DFT results

r²SCAN gives Ga on Hf's site next to Y on Zr's site in HfZrO4 (Pc) (an ordered alloy) a binding energy of the complex (Ga<sub>Hf</sub><sup>0</sup> + Y<sub>Zr</sub><sup>0</sup> -> (Ga<sub>Hf</sub>–Y<sub>Zr</sub>)<sup>0</sup>, > 0 is attractive) of 0.74 eV and a binding energy of the complex (Ga<sub>Hf</sub><sup>-</sup> + Y<sub>Zr</sub><sup>-</sup> -> (Ga<sub>Hf</sub>–Y<sub>Zr</sub>)<sup>2-</sup>, > 0 is attractive) of -0.07 eV.

PBE0 predicts that a defect pair of a H interstitial defect and a vacant O site in cubic scandium(III) oxide (Ia-3) (remark: the atom fills the vacancy) has a binding energy of the complex (Va<sub>O</sub><sup>2+</sup> + H<sub>i</sub><sup>-</sup> -> (Va<sub>O</sub>–H<sub>i</sub>)<sup>+</sup>, > 0 is attractive) of 2.87 eV and a binding energy of the complex (Va<sub>O</sub><sup>+</sup> + H<sub>i</sub><sup>-</sup> -> (Va<sub>O</sub>–H<sub>i</sub>)<sup>0</sup>, > 0 is attractive) of 1.17 eV.

HSE gives a defect pair of Sr substituting for La and N substituting for O in rhombohedral perovskite lanthanum aluminum oxide a binding energy of the complex (N<sub>O</sub><sup>4+</sup> + Sr<sub>La</sub><sup>-</sup> -> (N<sub>O</sub>–Sr<sub>La</sub>)<sup>3+</sup>, > 0 is attractive) of 0.70 eV, a binding energy of the complex (N<sub>O</sub><sup>3+</sup> + Sr<sub>La</sub><sup>-</sup> -> (N<sub>O</sub>–Sr<sub>La</sub>)<sup>2+</sup>, > 0 is attractive) of 0.51 eV, a binding energy of the complex (N<sub>O</sub><sup>0</sup> + Sr<sub>La</sub><sup>-</sup> -> (N<sub>O</sub>–Sr<sub>La</sub>)<sup>-</sup>, > 0 is attractive) of 0.01 eV and a binding energy of the complex (N<sub>O</sub><sup>-</sup> + Sr<sub>La</sub><sup>-</sup> -> (N<sub>O</sub>–Sr<sub>La</sub>)<sup>2-</sup>, > 0 is attractive) of -0.22 eV.

HSE predicts that a defect pair of a vacant O site and Si substituting for Hf in HfO<sub>2</sub> (hafnium dioxide) (Pca2<sub>1</sub>) has a binding energy of the complex (Si<sub>Hf</sub><sup>0</sup> + Va<sub>O</sub><sup>2+</sup> -> (Si<sub>Hf</sub>–Va<sub>O</sub>)<sup>2+</sup>, > 0 is attractive) of 1.40 eV, a binding energy of the complex (Si<sub>Hf</sub><sup>0</sup> + Va<sub>O</sub><sup>+</sup> -> (Si<sub>Hf</sub>–Va<sub>O</sub>)<sup>+</sup>, > 0 is attractive) of 1.05 eV, a binding energy of the complex (Si<sub>Hf</sub><sup>0</sup> + Va<sub>O</sub><sup>0</sup> -> (Si<sub>Hf</sub>–Va<sub>O</sub>)<sup>0</sup>, > 0 is attractive) of 0.64 eV, a binding energy of the complex (Si<sub>Hf</sub><sup>-</sup> + Va<sub>O</sub><sup>0</sup> -> (Si<sub>Hf</sub>–Va<sub>O</sub>)<sup>-</sup>, > 0 is attractive) of 0.88 eV, a binding energy of the complex (Si<sub>Hf</sub><sup>2-</sup> + Va<sub>O</sub><sup>0</sup> -> (Si<sub>Hf</sub>–Va<sub>O</sub>)<sup>2-</sup>, > 0 is attractive) of 0.94 eV and a binding energy of the complex (Si<sub>Hf</sub><sup>2-</sup> + Va<sub>O</sub><sup>-</sup> -> (Si<sub>Hf</sub>–Va<sub>O</sub>)<sup>3-</sup>, > 0 is attractive) of 1.06 eV.

r²SCAN predicts that a defect pair of Zn substituting for Ga and Be substituting for Ga in CuAu-I ordered InGaAs<sub>2</sub> (P-4m2) (an ordered alloy) has a binding energy of the complex (Be<sub>Ga</sub><sup>-</sup> + Zn<sub>Ga</sub><sup>-</sup> -> (Be<sub>Ga</sub>–Zn<sub>Ga</sub>)<sup>2-</sup>, > 0 is attractive) of -0.26 eV.

HSE predicts that P on Se's site next to a vacancy of Se in 2H-WSe2 (P63/mmc) has a binding energy of the complex (p-type limit, E<sub>F</sub> = E<sub>v</sub>, > 0 is attractive) of 0.14 eV, a binding energy of the complex (E<sub>F</sub> = E<sub>v</sub> + E<sub>g</sub>/2, > 0 is attractive) of 0.02 eV and a binding energy of the complex (neutral pair from neutral constituents, > 0 is attractive) of 0.14 eV.

PBE0 gives a defect pair of a H interstitial defect and F substituting for O in zircon-type hafnium orthosilicate a binding energy of the complex (F<sub>O</sub><sup>+</sup> + H<sub>i</sub><sup>+</sup> -> (F<sub>O</sub>–H<sub>i</sub>)<sup>2+</sup>, > 0 is attractive) of -0.27 eV and a binding energy of the complex (F<sub>O</sub><sup>+</sup> + H<sub>i</sub><sup>-</sup> -> (F<sub>O</sub>–H<sub>i</sub>)<sup>0</sup>, > 0 is attractive) of 1.37 eV.

PBE0 predicts that La on Ca's site next to interstitial F in CaF2 (Fm-3m) (remark: the host may rearrange around La_Ca–F_i(-2); the host may rearrange around La_Ca(-1)) has a binding energy of the complex (La<sub>Ca</sub><sup>-</sup> + F<sub>i</sub><sup>-</sup> -> (La<sub>Ca</sub>–F<sub>i</sub>)<sup>2-</sup>, > 0 is attractive) of -0.16 eV.

PBE0 predicts that a defect pair of a Zn self-interstitial and Mg substituting for Zn in ZnO (zinc(II) oxide) (remark: Mg_Zn–Zn_i(+2) has rearranged away from the named sites) has a binding energy of the complex (Mg<sub>Zn</sub><sup>0</sup> + Zn<sub>i</sub><sup>2+</sup> -> (Mg<sub>Zn</sub>–Zn<sub>i</sub>)<sup>2+</sup>, > 0 is attractive) of 0.19 eV.

PBE0 predicts that a defect pair of an O self-interstitial and F substituting for O in hexagonal lanthanum(III) oxide (P-3m1) (remark: F_O–O_i(-1) has rearranged away from the named sites) has a binding energy of the complex (F<sub>O</sub><sup>+</sup> + O<sub>i</sub><sup>2-</sup> -> (F<sub>O</sub>–O<sub>i</sub>)<sup>-</sup>, > 0 is attractive) of 1.20 eV.

r²SCAN gives a vacancy of Si next to interstitial O in β-Si3N4 (P63/m) (remark: v_Si–O_i(0) can rearrange into a lower defect; v_Si–O_i can rearrange into a lower defect; v_Si can rearrange into a lower defect) a binding energy of the complex (Va<sub>Si</sub><sup>0</sup> + O<sub>i</sub><sup>0</sup> -> (Va<sub>Si</sub>–O<sub>i</sub>)<sup>0</sup>, > 0 is attractive) of 2.47 eV.

HSE gives Sn on Ga's site next to interstitial H in InGaZnO4 (P2/m) (an ordered alloy) a binding energy of the complex (Sn<sub>Ga</sub><sup>+</sup> + H<sub>i</sub><sup>+</sup> -> (Sn<sub>Ga</sub>–H<sub>i</sub>)<sup>2+</sup>, > 0 is attractive) of -0.44 eV and a binding energy of the complex (Sn<sub>Ga</sub><sup>+</sup> + H<sub>i</sub><sup>+</sup> + 2 e⁻ -> (Sn<sub>Ga</sub>–H<sub>i</sub>)<sup>0</sup>, > 0 is attractive) of -0.17 eV.

HSE gives a defect pair of a vacant Al site and Zn substituting for Al in AlN (aluminum nitride) (remark: Zn_Al–v_Al can rearrange into a lower defect; v_Al can rearrange into a lower defect) a binding energy of the complex (E<sub>F</sub> = E<sub>v</sub> + E<sub>g</sub>/2, > 0 is attractive) of -0.64 eV and a binding energy of the complex (neutral pair from neutral constituents, > 0 is attractive) of 0.67 eV.

HSE predicts that a vacancy of Si next to interstitial H in zinc-blende SiGe (F-43m) (an ordered alloy) has a binding energy of the complex (p-type limit, E<sub>F</sub> = E<sub>v</sub>, > 0 is attractive) of 1.48 eV, a binding energy of the complex (E<sub>F</sub> = E<sub>v</sub> + E<sub>g</sub>/2, > 0 is attractive) of 1.89 eV, a binding energy of the complex (n-type limit, E<sub>F</sub> = E<sub>c</sub>, > 0 is attractive) of 1.32 eV and a binding energy of the complex (neutral pair from neutral constituents, > 0 is attractive) of 2.32 eV.

r²SCAN gives a defect pair of a H interstitial defect and Mg substituting for Cu in Cu<sub>2</sub>O (dicopper oxide) (Pn-3m) (remark: the host may rearrange around Mg_Cu–H_i(0); the host may rearrange around H_i(-1)) a binding energy of the complex (Mg<sub>Cu</sub><sup>+</sup> + H<sub>i</sub><sup>-</sup> -> (Mg<sub>Cu</sub>–H<sub>i</sub>)<sup>0</sup>, > 0 is attractive) of 1.90 eV.

HSE gives a defect pair of Hf substituting for Si and F substituting for O in alpha-quartz silicon dioxide a binding energy of the complex (F<sub>O</sub><sup>+</sup> + Hf<sub>Si</sub><sup>0</sup> -> (F<sub>O</sub>–Hf<sub>Si</sub>)<sup>+</sup>, > 0 is attractive) of 0.95 eV and a binding energy of the complex (F<sub>O</sub><sup>-</sup> + Hf<sub>Si</sub><sup>0</sup> -> (F<sub>O</sub>–Hf<sub>Si</sub>)<sup>-</sup>, > 0 is attractive) of 0.96 eV.

HSE predicts that a defect pair of a B substitutional and a B substitutional in cubic diamond (carbon) has a binding energy of the complex (p-type limit, E<sub>F</sub> = E<sub>v</sub>, > 0 is attractive) of 1.80 eV, a binding energy of the complex (E<sub>F</sub> = E<sub>v</sub> + E<sub>g</sub>/2, > 0 is attractive) of -2.20 eV, a binding energy of the complex (n-type limit, E<sub>F</sub> = E<sub>c</sub>, > 0 is attractive) of -2.28 eV and a binding energy of the complex (neutral pair from neutral constituents, > 0 is attractive) of 1.80 eV.

HSE gives a defect pair of In substituting for Ga and Be substituting for Ga in GaN (gallium(III) nitride) a binding energy of the complex (Be<sub>Ga</sub><sup>0</sup> + In<sub>Ga</sub><sup>0</sup> -> (Be<sub>Ga</sub>–In<sub>Ga</sub>)<sup>0</sup>, > 0 is attractive) of 0.09 eV and a binding energy of the complex (Be<sub>Ga</sub><sup>-</sup> + In<sub>Ga</sub><sup>0</sup> -> (Be<sub>Ga</sub>–In<sub>Ga</sub>)<sup>-</sup>, > 0 is attractive) of 0.07 eV.

r²SCAN predicts that a defect pair of a B-on-N antisite defect and a B-on-N antisite defect in hexagonal boron nitride has a binding energy of the complex (B<sub>N</sub><sup>0</sup> + B<sub>N</sub><sup>0</sup> -> (B<sub>N</sub>–B<sub>N</sub>)<sup>0</sup>, > 0 is attractive) of 3.41 eV, a binding energy of the complex (B<sub>N</sub><sup>-</sup> + B<sub>N</sub><sup>0</sup> -> (B<sub>N</sub>–B<sub>N</sub>)<sup>-</sup>, > 0 is attractive) of 2.88 eV and a binding energy of the complex (B<sub>N</sub><sup>-</sup> + B<sub>N</sub><sup>-</sup> -> (B<sub>N</sub>–B<sub>N</sub>)<sup>2-</sup>, > 0 is attractive) of 1.21 eV.

r²SCAN predicts that a defect pair of an O interstitial defect and an O interstitial defect in 4H-silicon carbide has a binding energy of the complex (O<sub>i</sub><sup>0</sup> + O<sub>i</sub><sup>0</sup> -> (O<sub>i</sub>–O<sub>i</sub>)<sup>0</sup>, > 0 is attractive) of 1.12 eV and a binding energy of the complex (O<sub>i</sub><sup>2-</sup> + O<sub>i</sub><sup>0</sup> -> (O<sub>i</sub>–O<sub>i</sub>)<sup>2-</sup>, > 0 is attractive) of 1.39 eV.

HSE gives Hf on In's site next to Mo on In's site in bixbyite In2O3 (Ia-3) a binding energy of the complex (n-type limit, E<sub>F</sub> = E<sub>c</sub>, > 0 is attractive) of -0.30 eV and a binding energy of the complex (neutral pair from neutral constituents, > 0 is attractive) of -0.30 eV.

HSE gives a defect pair of a vacant Zr site and Ge substituting for Zr in monoclinic zirconium oxide (P2<sub>1</sub>/c) (remark: the host may rearrange around Ge_Zr–v_Zr(-2); the host may rearrange around v_Zr(-2); v_Zr can rearrange into a lower defect) a binding energy of the complex (Ge<sub>Zr</sub><sup>0</sup> + Va<sub>Zr</sub><sup>2-</sup> -> (Ge<sub>Zr</sub>–Va<sub>Zr</sub>)<sup>2-</sup>, > 0 is attractive) of 0.97 eV.

HSE predicts that a defect pair of a vacant P site and Cd substituting for Ga in GaP (gallium(III) phosphide) (remark: v_P(-3) can rearrange into a lower defect; v_P can rearrange into a lower defect; a lower state of v_P(-3) may be missing) has a binding energy of the complex (n-type limit, E<sub>F</sub> = E<sub>c</sub>, > 0 is attractive) of 0.10 eV.

PBE0 gives a defect pair of Mg substituting for Ga and C substituting for O in β-gallia (C2/m) (remark: C_O–Mg_Ga(+5) has rearranged away from the named sites; C_O–Mg_Ga(+5) may not be converged; the host may rearrange around C_O–Mg_Ga(+5); C_O(+5) may not be converged) a binding energy of the complex (C<sub>O</sub><sup>5+</sup> + Mg<sub>Ga</sub><sup>0</sup> -> (C<sub>O</sub>–Mg<sub>Ga</sub>)<sup>5+</sup>, > 0 is attractive) of 3.94 eV.